DFT results

When TiMo3S5Te3 (P3m1, trigonal) is calculated with SCAN (remark: doubtful: it includes the strain energy of another functional's geometry), the ΔE_f is -0.75 eV per atom.
We ran r²SCAN on chalcopyrite silver aluminum telluride and found that its ΔE_f is -0.44 eV per atom.
When TaTiGe2 (P2/m, monoclinic) is calculated with optB88-vdW, the ΔE_f is -0.25 eV per atom.
We ran r²SCAN on Mg3HfAu4 (P4/mmm, tetragonal) and found that its ΔE_f is -0.58 eV per atom.
We ran r²SCAN on LaYCo4B4 (P4/mmm, tetragonal) and found that its ΔE_f is -0.48 eV per atom.
We ran r²SCAN on ZrAu (Pmma, orthorhombic) and found that its ΔE_f is -0.54 eV per atom.
We ran r2SCAN+U on Mn2O(PO4) (Pnma, orthorhombic) and found that its ΔE_f is -2.32 eV per atom.
We ran B3LYP on HgCl2 (mercuric chloride) (Pnma, orthorhombic) (remark: it relaxed far from the starting structure) and found that its ΔE_f is -0.66 eV per atom. As measured, it has a formation enthalpy of -226 kJ/mol, or -0.781 eV/atom.
We ran AM05 on marcasite-type iron diselenide and found that its ΔE_f is -0.42 eV per atom. When FeSe2 (Pnnm) is measured, the formation enthalpy is -108.7 kJ/mol (298 K).
When Ta4ZnGaC2 (P-6m2, hexagonal) is calculated with RPA@r2SCAN, the ΔE_f is -0.53 eV per atom.
When La4Ni6Au2SiGe7 (I-42m, tetragonal) is calculated with GGA-PBEsol, the ΔE_f is -0.74 eV per atom.
We ran r2SCAN+rVV10 on Fr3MnH5 (I4/mcm, tetragonal) and found that its ΔE_f is -0.23 eV per atom.